crystal	symmetry	functional	remark	net magnetic moment per f.u. [μB]
In$_{6}$ReO$_{12}$	R$\bar{3}$, rhombohedral	r2SCAN meta-GGA	-	0.00
TiFe$_{5}$	Cmmm, orthorhombic	r2SCAN meta-GGA	-	10.46
LiCuGa$_{2}$Se$_{4}$	I$\bar{4}$, tetragonal	r2SCAN meta-GGA	-	0.00
MoCoSi	F-43m	GGA-PBE	another spin order may be lower	0.76
Fe8Pt6CoPd	P-1	GGA-PBEsol	another spin order may be lower	26.33
FrMgNiF6	Imma	r2SCAN+U	-	0.00
RbMnPO$_{4}$	P2$_{1}$, monoclinic	r2SCAN+U	-	0.00
CsLuI$_{4}$	I4$_{1}$/a, tetragonal	HSEsol	-	0.00
PdBr$_{2}$	C2/m, monoclinic	optB86b-vdW	-	0.00
Cs$_{3}$SrNp$_{2}$O$_{9}$	P3m1, trigonal	r2SCAN+U	-	1.00
TaFe3Co8Ga4	P4/mmm	r2SCAN meta-GGA	the magnetic order is undecided	17.77
Ti$_{3}$CBi	Cmcm, orthorhombic	r2SCAN+rVV10	-	0.00
YInO$_{3}$	Pnma, orthorhombic	HSE06 hybrid DFT	-	0.00
BaMn2Sb2	I4/mmm	DFT-LDA	not the ground state	6.56
CaTlBi$_{2}$	P4/mmm, tetragonal	r2SCAN+rVV10	-	0.00
Er4SiSe3	I4/mmm	r2SCAN+rVV10	4f moments left out	0.00
FeCuS$_{3}$	R$\bar{3}$, rhombohedral	HSE06 hybrid DFT	-	0.00
BiScO$_{2}$S	P3m1, trigonal	r2SCAN meta-GGA	-	0.00
Ba3TiO5	I4/mcm	GGA-PBEsol	-	0.00
FeSnPb	Ima2, orthorhombic	GGA-PBEsol	another spin order may be lower	1.70
Ca$_{3}$TiO$_{5}$	P2$_{1}$/m, monoclinic	r2SCAN meta-GGA	-	0.00
Si$_{5}$N$_{2}$S$_{3}$Cl$_{10}$	P1, triclinic	r2SCAN+D4	-	0.00
CsTlO$_{2}$	R$\bar{3}$m, rhombohedral	vdW-DF-cx	-	0.00
CoAgCu$_{3}$	R3m, rhombohedral	vdW-DF-C09	another spin order may be lower	1.54
K$_{2}$NiAs$_{2}$	Cmcm, orthorhombic	r2SCAN+rVV10	-	0.00
CaCo$_{2}$Ga$_{3}$	Cmcm, orthorhombic	r2SCAN meta-GGA	-	0.00
Ti3SCl7	P3	r2SCAN+U+rVV10	-	3.00
DyCuS2	R-3m	r2SCAN meta-GGA	4f moments left out	0.00
CaRhCu	Ima2, orthorhombic	r2SCAN meta-GGA	-	0.00
Os$_{2}$Ge	Pnma, orthorhombic	r2SCAN meta-GGA	-	0.00
SrW4Re2N9	Amm2	r2SCAN meta-GGA	-	0.00
Al$_{2}$TiO$_{5}$	Pnma, orthorhombic	r2SCAN meta-GGA	-	0.00